Computed values

Crystal	Symmetry	Theory	Result
stillwellite-type BaBAsO$_5$	-	DFT-HSE06	calculated least direct gap 5.87 eV; calculated band gap with spin-orbit coupling 5.87 eV; density 4.56 g/cm³; energy above competing phases -24 meV/atom
orthorhombic ZnTlP$_3$O$_9$	Pbcm	DFT-HSE06	calculated least direct gap 5.70 eV; calculated band gap with spin-orbit coupling 5.49 eV; calculated least direct gap with spin-orbit coupling 5.49 eV